| Compound | Case | Functional | Surface energy σ [J/m^2] |
|---|---|---|---|
| L21 Co2MnAl | (111) surface, terminated by a half-occupied layer of Mn over Co | r2SCAN meta-GGA | 2.70 |